DFT results

## MgRuAs (space group P-62m, #189)
r²SCAN results
unit cell volume: 140.1 Å³
number of formula units Z: 3

## Fr2Na3Br5 (space group C2/m, #12)
r²SCAN results
unit cell volume (20 atoms): 725.0 Å³

## ZrWCoB6 (space group Pmma)
r²SCAN results
unit cell volume (Z = 2): 157.0 Å³

## Ag7Sn (space group Fmmm)
PET-OMAD-S (machine-learned potential) results
unit cell volume: 554.9 Å³
number of formula units Z: 4
volume per atom: 17.34 Å³

## Pd3In (space group Fm-3m, #225)
SCAN+rVV10 results
unit cell volume (Z = 4): 252.7 Å³
volume per atom: 15.79 Å³

## ordered Ge1.5Si1.5N4 (space group Pm, #6)
DFT-LDA results
unit cell volume (14 atoms): 154.7 Å³
volume per atom: 11.05 Å³

## Sr6SeTe5 (space group C2/m)
GGA-PBEsol results
unit cell volume (24 atoms): 839.2 Å³

## Sn2CSi5 (space group Cmm2, #35)
PET-OMAD-S (machine-learned potential) results
unit cell volume (16 atoms): 323.1 Å³